{"formula": "Co6BGe2", "sg": "#189", "xc": "PBEsol+DMFT", "largest persistent d-electron local moment in the paramagnet [μ_B]": 0.467, "max. d-shell μ_inst [μ_B]": 1.470, "quasiparticle mass renormalization": 1.796}
{"formula": "NbS", "sg": "#187", "xc": "PBEsol+DMFT", "largest persistent d-electron local moment in the paramagnet [μ_B]": 0.113, "max. d-shell μ_inst [μ_B]": 1.718, "quasiparticle mass renormalization": 1.115}
{"formula": "Ni2AgIn4", "sg": "R-3m", "xc": "PBEsol+DMFT", "largest persistent d-electron local moment in the paramagnet [μ_B]": 0.052, "max. d-shell μ_inst [μ_B]": 0.944, "quasiparticle mass renormalization": 1.135}
{"formula": "Mn4Fe", "sg": "#87", "case": "at 6 GPa", "xc": "PBEsol+DMFT", "largest persistent d-electron local moment in the paramagnet [μ_B]": 1.439, "max. d-shell μ_inst [μ_B]": 2.225}